DFT results

CaNi3Zn2 (space group Cmmm, orthorhombic), (041)-oriented surface, without spin polarization by r2SCAN => work function 3.60 eV
BiPd8Pt2 (space group C2/m, monoclinic), (100)-oriented surface, thickness t = 20.7 Å by HSEsol => work function 5.28 eV
Cu4Ge4Y3 (space group Immm, orthorhombic), (121)-oriented surface, terminated by Cu over Ge by r2SCAN => work function 3.94 eV
Y3Mg3Ir2Pt (space group P-62m), (0001) surface, ending in Mg3Ir2 over Y3Pt by r2SCAN => work function 3.63 eV
Pd4Zr3 (space group R-3, rhombohedral), (10-11)-oriented surface, terminated by Pd over Zr2Pd by r2SCAN => work function 4.15 eV
Ti3Si (space group P63/mmc), (10-10) surface by r2SCAN => work function 4.00 eV
Au2Ca2Pb (space group P4/mbm, tetragonal), (110)-oriented surface, terminated by 2 Pb over Ca by r2SCAN => work function 4.01 eV
AsSb2 (space group P-3m1, trigonal), (01-11)-oriented surface by r²SCAN+rVV10 => work function 4.26 eV
TaCo3 (space group P63/mmc), (0001) surface, 6.2 Å film by PBEsol => work function 4.97 eV
Ag3AlMg (space group P21/c, monoclinic), (11-4)-oriented surface by r2SCAN => work function 4.16 eV
PtVMoSe6 (space group Cm), sheet, 2 layers by vdW-DF-cx => work function 5.53 eV
Li2Pd2H (space group Cmce), (010) surface by PBEsol => work function 3.88 eV
CaCu4In (space group F-43m, cubic), (111)-oriented surface, terminated by 3 Cu over In by r2SCAN => work function 4.35 eV
Ti2Pd9Sb (space group P4/mmm), (113) surface by r2SCAN => work function 4.86 eV
hcp technetium (space group P63/mmc, hexagonal), (10-11)-oriented surface, terminated by Tc over Tc by r2SCAN => work function 4.71 eV [expt.: Tc (P63/mmc): work function 4.88 eV (polycrystal)]
BeCe3CrS7 (space group P63, hexagonal), (10-10)-oriented surface, terminated by S over 2 Cr by r2SCAN => work function 5.15 eV